First-principles data

Compound	Space group	System	Functional	Remark	Result
C<sub>5</sub>H<sub>5</sub>N<sub>3</sub>O	P-1	at 6 GPa	revPBE0	-	calculated smallest direct gap 4.280 eV
Fr<sub>2</sub>NpO<sub>2</sub>Br<sub>4</sub>	P2<sub>1</sub>/c	-	r2SCAN+U	-	energy above hull 17 meV/atom; density 5.33 g/cm³
barium zinc fluoride	Cmc2<sub>1</sub>	p-type carriers	HSE06+SOC	-	Seebeck coefficient at 600 K (doping 1e+18 per cm³) 848 μV/K; Seebeck coefficient at 600 K (doping 1e+19 per cm³) 650 μV/K; Seebeck coefficient at 600 K (doping 1e+20 per cm³) 451 μV/K; Seebeck coefficient at 600 K (doping 1e+21 per cm³) 251 μV/K
LiLuNiSn	F-43m	(001) plane strained biaxially by +2%	SevenNet-l3i5 (machine-learned potential)	without LO-TO splitting	top optical phonon 356 cm-1
amorphous Si94Ca6 oxynitride with 52% N	-	-	r2SCAN+rVV10	a learned potential made the glass; this method failed its lab check; its conductivities tend to be low	Allen-Feldman thermal conductivity at 300 K 1.15 W/(m K); thermal diffusivity at 300 K 0.580 mm²/s
weberite-type Ho<sub>3</sub>TaO<sub>7</sub>	-	-	r2SCAN	signs depend on the cell's orientation	piezoelectric strain coefficient (d14) -1.2 pC/N; piezoelectric strain coefficient (d25) 0.4 pC/N; piezoelectric strain coefficient (d36) -3.5 pC/N
hexagonal tungsten trioxide	P6/mmm	applied [1-100]–[0001] shear of +3.38%	AM05	-	energy relative to the unstrained cell 3.208 meV/atom; shear stress 2.016 GPa
Ag<sub>6</sub>Mo<sub>10</sub>O<sub>33</sub>	P-1	F<sub>O</sub> defect, 2i Wyckoff site with reduced coordinates (0.11, 0.67, 0.02)	r2SCAN with HSE06 band edges	further charges may be stable	zero phonon line (hole capture at charge 0) 2.46 eV; relaxation energy (hole capture at charge 0) 0.62 eV; mean phonon energy (hole capture at charge 0) 70 meV; classical barrier to nonradiative capture (hole capture at charge 0) 1.37 eV; emission peak if radiative (hole capture at charge 0) 1.84 eV; emission width at 300 K (hole capture at charge 0) 0.52 eV
NaYbIrH<sub>6</sub>	F-43m	-	r2SCAN	-	field gradient Vzz (Na) 0.00 ×10²¹ V/m²; field gradient Vzz (Yb) 0.00 ×10²¹ V/m²; field gradient Vzz (Ir) 0.00 ×10²¹ V/m²; field gradient Vzz (H) 1.09 ×10²¹ V/m²; field gradient's asymmetry (H) 0.15; quadrupole coupling size (H) 0.076 MHz
P-6m2 WC(10-10) on P63/mmc Cd(10-10)	-	-	r2SCAN+rVV10	-	work of separation 1.88 J/m²; shortest distance across 2.32 Å; contact potential 1.47 eV
Zn2Ge3O8	C2/m	at 600 K	r2SCAN	-	lattice thermal conductivity within one 100 nm grain (a) 3.0 W/(m K); lattice thermal conductivity within one 100 nm grain (b) 4.1 W/(m K); lattice thermal conductivity within one 100 nm grain (c) 4.8 W/(m K)
SrPd4Sb12	Im-3	-	r2SCAN+rVV10	-	calculated band gap 0.0 eV
ZnAlNO	Pmc2<sub>1</sub>	-	PBEsol	-	lowest optical phonon at the zone centre (negative if imaginary) 102.0 cm⁻¹; mean lattice thermal conductivity at 300 K 24.97 W/(m K); mean lattice thermal conductivity at 300 K with a single isotope of each element 26.00 W/(m K)
Sr<sub>2</sub>GeCl<sub>6</sub>	P2<sub>1</sub>/c	-	r2SCAN+rVV10	-	calculated band gap 3.9 eV
Bi2Ge3Se6	R-3m	no spin	optB86b-vdW	-	density 6.61 g/cm³
AgAlSeS	I2<sub>1</sub>2<sub>1</sub>2<sub>1</sub>	-	r2SCAN	-	elastic constant (C44) 25.0 GPa; elastic constant (C55) 14.7 GPa; elastic constant (C66) 28.8 GPa
In<sub>4</sub>Se<sub>3</sub>(010) with a ScAlN<sub>2</sub>(110) [wurtzite (10-10)] overlayer	-	-	r2SCAN+rVV10 with HSE06 band edges	-	valence offset (film less substrate) -1.60 eV; conduction offset (film less substrate) 1.99 eV
AlTa<sub>4</sub>Se<sub>8</sub>	F-43m	-	r2SCAN	-	volume 22 Å³/atom
FeIr<sub>5</sub>	Amm2	-	r2SCAN	-	resistivity times mean free path along worst axis 14.5 ×10⁻¹⁶ Ω m²; spin polarisation of current -1 %
LuAuSi	F-43m	carriers: holes	a thermal average over PBEsol's bands (fitted to HSE06's, with spin-orbit coupling)	-	holes' conductivity mass on HSE06's bands 0.312 mₑ
Ti<sub>8</sub>Ge<sub>2</sub>C<sub>3</sub>N<sub>3</sub>	P-3m1	-	r2SCAN	-	interband ε2 (0.5 eV) 76; interband ε2 (0.75 eV) 52; interband ε2 (1 eV) 40; interband ε2 (1.25 eV) 32; interband ε2 (1.5 eV) 29; interband ε2 (2 eV) 24
Rh$_2$UGe$_2$	P4/nmm, no. 129	-	r2SCAN	-	net moment 0.0 μB/atom
Mg<sub>4</sub>Nb<sub>2</sub>O<sub>9</sub>	P-3c1	V<sub>O</sub> defect, Wyckoff 6f, x = 0.29, y = 0, z = 0.25	r2SCAN with HSE06 band edges	further charges may be stable	transition level above valence band (+2/+1) 3.13 eV; transition level below conduction band (+2/+1) 2.14 eV; transition level above valence band (+1/0) 3.63 eV; transition level below conduction band (+1/0) 1.64 eV
Be<sub>2</sub>Mg<sub>2</sub>SeTe<sub>3</sub>	R3m	-	PBEsol	without LO-TO splitting	top optical phonon 516 cm-1
YZn3Al	I4mm	-	r2SCAN	-	absorption of a small sphere in water (400 to 700 nm) 15 μm²/μm³; absorption of a small sphere in water (700 to 1350 nm) 7.3 μm²/μm³
KDyS<sub>2</sub>(10-14) grown on NdPdBi(110)	-	-	r2SCAN+rVV10	-	work of separation 0.71 J/m²; shortest distance across 2.75 Å; interface dipole -0.86 eV
disilicon dinitride oxide	Cmc2<sub>1</sub>	temperature: 300, grain: 20	Boltzmann equation in PET-MAD, on a structure that the potential relaxed and DFT didn't	-	mean lattice thermal conductivity at 300 K by the Boltzmann equation in a learned potential 78.01 W/(m K); lattice thermal conductivity in its best direction at 300 K by the Boltzmann equation in a learned potential 82.84 W/(m K); lattice thermal conductivity in its worst direction at 300 K by the Boltzmann equation in a learned potential 69.77 W/(m K); ratio of the best direction's lattice thermal conductivity to the worst's at 300 K by the Boltzmann equation in a learned potential 1.19; mean lattice thermal conductivity with one isotope of each element at 300 K by the Boltzmann equation in a learned potential 79.21 W/(m K); mean width of the phonons, as a share of their frequency, at 300 K by the Boltzmann equation in a learned potential 0.38 %
BaCo<sub>4</sub>InO<sub>7</sub>	P1	-	r2SCAN+U	-	vibrational free energy (50 K) 56 meV/atom; vibrational free energy (100 K) 53 meV/atom; vibrational free energy (200 K) 40 meV/atom; vibrational free energy (298 K) 19 meV/atom; vibrational free energy (600 K) -84 meV/atom; vibrational free energy (1000 K) -277 meV/atom
HfCoPtZn	F-43m	-	r2SCAN+SOC	-	orbital moments (spins along a, Co) 0.051 μB; orbital moments (spins along a, Pt) 0.031 μB; orbital moments (spins along b, Co) 0.051 μB
Cd<sub>3</sub>HgSn<sub>4</sub>S<sub>4</sub>	Cm	+2% uniaxial deformation along [001], cell otherwise fixed	r2SCAN-L	-	density of states within about 0.4 eV of the Fermi level 0.212 states/eV per atom
Ni3RhSi2	Pmc21	-	r2SCAN	-	nearest neighbours (Ni–Si) 2.19 Å; nearest neighbours (Rh–Si) 2.41 Å
CuInSn	P2<sub>1</sub>/m	-	r2SCAN	-	nearest neighbours (Cu–Cu) 2.57 Å; nearest neighbours (Cu–Sn) 2.68 Å; nearest neighbours (Cu–In) 2.70 Å